Computed values

MgZn4Se5 [I-4m2] | r²SCAN+D4 | lowest optical-branch frequency at the BZ center (negative for an imaginary mode) 48.84 cm⁻¹ | ⟨ε∞⟩ 5.885 | directionally averaged long-wavelength refractive index 2.426 | birefringence (ne − no) -0.027
Mg3ZnSi2O8 [Cm], +2% uniaxial strain along [001] | GGA-PBEsol | lowest optical-branch frequency at the BZ center (negative for an imaginary mode) 73.43 cm⁻¹
TaPt2Cu [Pmmm] | r²SCAN | lowest optical-branch frequency at the BZ center (negative for an imaginary mode) 101.7 cm⁻¹
PtAuZn [I4mm] | GGA-PBEsol | lowest optical-branch frequency at the BZ center (negative for an imaginary mode) 76.19 cm⁻¹ | phonon-limited basal-plane resistivity at 300 K 4.857 micro-ohm cm | ρph(300 K) along c 4.734 micro-ohm cm | λe-ph 0.207 | average distance an electron travels between collisions at 300 K 21.62 nm
Mg3ZnZr4Bi4 [I4mm] | GGA-PBEsol | lowest optical-branch frequency at the BZ center (negative for an imaginary mode) 63.71 cm⁻¹
TiTaAgAl [Pmmm] | HSE | lowest optical-branch frequency at the BZ center (negative for an imaginary mode) 128.2 cm⁻¹
NaLiAu2Pb2Te4 [P2], -1% uniaxial strain along [100] | HSE | lowest optical-branch frequency at the BZ center (negative for an imaginary mode) 25.48 cm⁻¹
Sc3ZnAl2 [P4/mmm] | r²SCAN | lowest optical-branch frequency at the BZ center (negative for an imaginary mode) 118.2 cm⁻¹
CdZnSi2As4 [I-4], +2% biaxial strain in the (100) plane | GGA-PBEsol | lowest optical-branch frequency at the BZ center (negative for an imaginary mode) 58.29 cm⁻¹
ZrAgGe2 [P4/nmm] | GGA-PBEsol | lowest optical-branch frequency at the BZ center (negative for an imaginary mode) 81.21 cm⁻¹
KAlSbH [R3m] | GGA-PBEsol | lowest optical-branch frequency at the BZ center (negative for an imaginary mode) 85.09 cm⁻¹ | ⟨ε∞⟩ 7.051 | directionally averaged long-wavelength refractive index 2.655
YZnPO [R-3m], +2.25% shear strain between [1-100] and [11-20] | HSE | lowest optical-branch frequency at the BZ center (negative for an imaginary mode) 91.01 cm⁻¹
RbSrCaO6I [R3], at 5 GPa | GGA-PBEsol | lowest optical-branch frequency at the BZ center (negative for an imaginary mode) 97.98 cm⁻¹ | ⟨ε∞⟩ 3.362 | directionally averaged long-wavelength refractive index 1.833 | birefringence (ne − no) 0.014
MgAg2SnSe4 [I-42m], -0.5% biaxial strain in the (100) plane | SevenNet-l3i5+D3(BJ) (machine-learned potential) | lowest optical-branch frequency at the BZ center (negative for an imaginary mode) 25.75 cm⁻¹
Y3Ru2Ni [P4/mmm] | GGA-PBEsol | lowest optical-branch frequency at the BZ center (negative for an imaginary mode) 66.26 cm⁻¹ | phonon-limited basal-plane resistivity at 300 K 8.822 micro-ohm cm | ρph(300 K) along c 5.198 micro-ohm cm | λe-ph 0.127 | average distance an electron travels between collisions at 300 K 23.71 nm
NiSn [P63/mmc] | GGA-PBEsol | lowest optical-branch frequency at the BZ center (negative for an imaginary mode) 138.4 cm⁻¹ | phonon-limited basal-plane resistivity at 300 K 4.944 micro-ohm cm | ρph(300 K) along c 11.56 micro-ohm cm | λe-ph 0.268 | average distance an electron travels between collisions at 300 K 14.86 nm